[r²SCAN+rVV10] orthorhombic C₈H₂₄Cl₄N₂Pb (Cmc2₁): conduction-band effective mass = 0.73 m0
[DFT-r2SCAN] tetragonal NbPt₁₂Ga₃ (P4/mmm): electronic density of states N(EF) with SO coupling = 0.46 per eV per atom
[DFT-r2SCAN] Pd5Pt6Bi (Immm): Pd 4d partial density of states at the Fermi level per eV per Pd atom = 1.27, Pt 5d partial density of states at the Fermi level per eV per Pt atom = 1.41, Bi 6s partial density of states at the Fermi level per eV per Bi atom = 0.22, Bi 6p partial density of states at the Fermi level per eV per Bi atom = 0.19
[r²SCAN+rVV10] hexagonal BN(0001) covered by rhombohedral KLaO₂(0001): work of separation = 0.188 J/m^2, minimum distance across the interface d_min = 3.27 Å, interface dipole Δ = 0.0260 eV
[DFT-r2SCAN] triclinic Fe₃Al₃Ge₂ (P-1): volume = 14 A^3/atom
[r²SCAN with HSE06 band edges] antifluorite Li₂O, N_O: ZPL of the conduction-band-to-defect transition (initial charge state 0) = 3.56 eV, Franck-Condon shift dFC for capture of an electron by a center of charge 0 = 1.02 eV, average phonon energy ⟨ħω⟩ for electron trapping at a defect of charge 0 = 82 meV, S (Huang–Rhys, lower bound) for e⁻ capture at q = 0 = 12.5, classical energy barrier to non-radiative electron capture by the defect in charge state 0 = 1.57 eV, emission maximum assuming radiative electron capture by a center of charge 0 = 2.54 eV
[r²SCAN+rVV10] tetragonal CdZnTe₂(001) [zincblende (100)] covered by wurtz-stannite Cu₂ZnSiS₄(110): work of separation = 0.34 J/m^2, minimum distance across the interface d_min = 2.39 Å, interface dipole Δ = 0.02 eV
[r²SCAN+rVV10] triclinic C₅H₇CdCl₂N₃O₃ (P-1): elastic stiffness constant C44 = 9.2 GPa, elastic stiffness constant C55 = 6.5 GPa, elastic stiffness constant C66 = 10.0 GPa, elastic stiffness constant C14 = -0.1 GPa, elastic stiffness constant C15 = -0.5 GPa, elastic stiffness constant C16 = -0.1 GPa